DFT results

[r2SCAN meta-GGA] Ga1 Ir2 Y2 (No. 71): density of states within about 0.2 eV of the Fermi level = 0.507 states/eV per atom
[r2SCAN meta-GGA] Zr4InAlN2 (P-6m2): shear modulus = 94.7 GPa, Young's modulus = 234 GPa, Poisson ratio = 0.23, density = 6.55 g/cm³, hydrostatic bulk modulus = 147 GPa, universal anisotropy index = 0.05
[r2SCAN meta-GGA] C1 Sc6 Sn2 (No. 225): electrons per atom (filled shells, C 2p) = 3.5, band centre from the Fermi level (filled shells, C 2p) = -3.21 eV
[r2SCAN meta-GGA] Y2RuAu (P4/mmm): bulk modulus = 104 GPa
[vdW-DF2] Cr6 Ta7 (No. 166): density of states within about 0.4 eV of the Fermi level = 0.921 states/eV per atom
[r2SCAN meta-GGA] H2 O8 S2 Zn1 (No. 14): highest phonon frequency = 3272 cm-1, highest longitudinal phonon frequency at gamma = 3272 cm-1, mean phonon frequency = 683 cm-1, Debye temperature of the mean phonon frequency = 1310 K, widest phonon gap = 1815 cm-1, zero point energy = 127.0 meV/atom
[r2SCAN+rVV10] Ga1 In1 Mg1 Se4 (No. 82): electron density of states mass = 0.19 m_e, effective density of conduction states at 300 K = 2.1e+18 per cm³, distance to the next conduction band = 1.01 eV, hole mass = 0.94 m_e, hole density of states mass = 2.9 m_e, effective density of valence states at 300 K = 1.3e+20 per cm³
[r2SCAN+rVV10] CrSiTeO7 (P-1) (remark: the magnetic order is undecided): largest atomic moment = 1.96 μB
[r2SCAN meta-GGA] Fe1 Ru1 Si1 Ti1 (No. 216) (remark: signs depend on the cell's orientation): Pockels coefficient (r41) = -0.50 pm/V
[r2SCAN+rVV10] As1 Bi9 Sb2 (No. 1): bulk modulus = 36 GPa
[PBEsol on HSE06 bands] CdI2-type SnSe2, n-type carriers: conductivity mass at 300 K (a) = 0.30 m_e, conductivity mass at 300 K (c) = 0.50 m_e
[r2SCAN meta-GGA] Al3 Ir2 Y2 (No. 12): reflectance (450 nm) = 43 %, reflectance (550 nm) = 47 %, reflectance (633 nm) = 52 %, reflectance (650 nm) = 53 %
[PBEsol+U] O4 V2 Zn1 (No. 88): highest polar longitudinal frequency = 669 cm-1
[r2SCAN+U] Ba2 Be2 O6 U1 (No. 166): other spins edge below the valence band top = 2.69 eV, other spins edge above the conduction band bottom = 0.30 eV
[DFT (PBEsol)] Pt1 Ti2 W1 (No. 225): lowest optical phonon at the zone centre (negative if imaginary) = 162.1 cm⁻¹, electron-phonon coupling constant λ = 0.115, electrons' mean free path at 300 K = 20.67 nm
[r2SCAN meta-GGA] Al1 F9 Pb1 Yb2 (No. 2): field gradient Vzz (Pb) = -143 ×10²¹ V/m², field gradient's asymmetry (Pb) = 0.03, field gradient Vzz (Al) = 0.46 ×10²¹ V/m², field gradient's asymmetry (Al) = 0.22, quadrupole coupling size (Al) = 1.63 MHz, highest NQR line (Al) = 0.485 MHz